With DFT-HSE06, we obtain for Al4 Cu1 Mg1 (C2/m) a cell volume of 196.9 Å³ and a number of atoms in the cell of 12.